With r²SCAN, we obtain for ordered Hf0.5Ti0.5N in P4/mmm a unit-cell volume of 42.68 Å³ and a number of atoms in the cell of 4. Calculations on LiSbSeS in Cc with r2SCAN+rVV10 yield a unit-cell volume of 357.9 Å³ and a number of formula units Z of 4. Calculations on Lu2RhNi in P4/mmm with MS-PBEl yield a unit-cell volume (4 atoms) of 72.85 Å³. Calculations on ringwoodite (magnesium orthosilicate) with SevenNet-l3i5 (machine-learned potential) yield a unit-cell volume of 540.8 Å³ and a number of atoms in the cell of 56. With AM05, we obtain for SrMn2As2 in P-3m1 a unit-cell volume (5 atoms) of 105.9 Å³. With WC, we obtain for Au4Ag in I4/mmm a unit-cell volume (Z = 2) of 170.4 Å³. With r²SCAN, we obtain for GeSi3 in P-4m2 a unit-cell volume of 82.97 Å³ and a number of formula units Z of 1. Calculations on CoIn in Pm-3m with HSE06 (remark: doubtful) yield a unit-cell volume of 34.40 Å³ and a number of atoms in the cell of 2. Calculations on MnOs2O6 in P321 with r²SCAN yield a unit-cell volume (27 atoms) of 291.9 Å³. With r²SCAN, we obtain for Li2Cu2O3 in Pnnm a unit-cell volume (Z = 4) of 269.9 Å³. Calculations on Sc9Ni5Ge8 in Immm with r²SCAN yield a unit-cell volume (44 atoms) of 742.7 Å³. With MACE-MPA-0+D3(BJ) (machine-learned potential), we obtain for bismuth selenochloride in P63mc a unit-cell volume (Z = 2) of 178.2 Å³ and a volume per atom of 29.69 Å³. With r2SCAN+rVV10, we obtain for Tl4Ta2S11 in P-1 a unit-cell volume of 865.3 Å³ and a number of atoms in the cell of 34. Calculations on ZrMoN in P4/nmm with r2SCAN+SOC yield a unit-cell volume (Z = 2) of 80.76 Å³. Calculations on potassium hexafluorotantalate in P2/c with r2SCAN+rVV10 yield a unit-cell volume of 241.4 Å³ and a number of atoms in the cell of 16. With vdW-DF-cx, we obtain for NdOsI in P-3m1 a unit-cell volume (Z = 2) of 181.3 Å³. Calculations on Co5NiPt3 in P31m with HSE06 yield a unit-cell volume of 121.3 Å³ and a number of atoms in the cell of 9. Calculations on VB4 in Immm with PBEsol yield a unit-cell volume (10 atoms) of 77.26 Å³. Calculations on SrSbF in P4/nmm with r2SCAN+rVV10 yield a unit-cell volume (Z = 2) of 149.9 Å³. With PBE+D3, we obtain for BaSr2Sb2 in Cmc21 (remark: doubtful: it relaxed to a cell whose proportions differ from the given one's by over 8%) a unit-cell volume of 819.0 Å³ and a number of formula units Z of 4. With mBEEF, we obtain for Zr3S in P6322 a unit-cell volume (Z = 2) of 171.9 Å³. With r²SCAN, we obtain for AlTa2O6 in P42/mnm a unit-cell volume of 192.6 Å³ and a number of formula units Z of 2. With r²SCAN, we obtain for Cu3S2 in P4mm a unit-cell volume (5 atoms) of 75.65 Å³ and a volume per atom of 15.13 Å³. With rVV10, we obtain for calcium chloride iodide in C2/m a unit-cell volume of 816.1 Å³ and a number of formula units Z of 8. With LDA, we obtain for TiCu2Al in P4/mmm a unit-cell volume of 52.38 Å³ and a number of atoms in the cell of 4. Calculations on Sr2Ag2O5 in P42/m with r²SCAN yield a unit-cell volume (Z = 2) of 270.2 Å³ and a volume per atom of 15.01 Å³. With PBEsol, we obtain for GaAlAs2 in Pmn21 a unit-cell volume of 182.6 Å³, a number of formula units Z of 2 and a volume per atom of 22.83 Å³. Calculations on Pd2GaBr7 in C2/m with r2SCAN+rVV10 yield a unit-cell volume (40 atoms) of 1212 Å³. With SevenNet-0+D3(BJ) (machine-learned potential), we obtain for Ca2In4S5O3 in Cm a unit-cell volume (28 atoms) of 540.0 Å³. With PBE, we obtain for Li2ScGe in Fm-3m a unit-cell volume of 245.9 Å³ and a number of formula units Z of 4. With PET-OMat-S (machine-learned potential), we obtain for Mg3HgSTe3 in Pmm2 a unit-cell volume (8 atoms) of 257.6 Å³. Calculations on TaIrRhZn in I-4m2 with PBEsol yield a unit-cell volume (Z = 2) of 115.7 Å³.